Calculated properties

* monoclinic Sc4Zr2Sn3N3 [C2/c]: HSE06 calculated E_g (with SOC) 0.00 eV
* Cu2Zn0.125Mg0.875SiS4 [Pmn2_1], chemically disordered alloy: HSE06 calculated E_g (with SOC) 2.97 eV, calculated band gap bowing parameter 0.37 eV
* tetragonal Ca2Au4Ga3Sb [P-4m2]: r²SCAN calculated E_g (with SOC) 0.00 eV
* rhombohedral Ca3Pt8Ag [R3m]: r²SCAN calculated E_g (with SOC) 0.00 eV
* Y5NiAu4 [P4/mmm]: r²SCAN calculated E_g (with SOC) 0.00 eV
* monoclinic La8Ga16O35S [Cm]: r²SCANh calculated E_g (with SOC) 3.99 eV, ρ 5.89 g cm⁻³, energy relative to competing phases 104 meV per atom
* rhombohedral Fe6CoPt12 [R-3]: r²SCAN calculated E_g (with SOC) 0.00 eV
* SrWO2N [P1]: HSE06 calculated E_g (with SOC) 0.00 eV
* Mg2Au6Zn [P42/mnm]: r²SCAN calculated E_g (with SOC) 0.00 eV
* ScPt2Au [I4/mmm]: r²SCAN calculated E_g (with SOC) 0.00 eV
* rhombohedral Sr2Au6ZnSi [R-3m]: r²SCAN calculated E_g (with SOC) 0.00 eV
* tetragonal MnFe2PtN [P4/mmm]: r²SCAN calculated E_g (with SOC) 0.00 eV